Simulation summary

## GdZnGa (space group P6$_3$/mmc, no. 194)
SevenNet-l3i5 (machine-learned potential) results
mean atomic volume: 21.0 Å^3/atom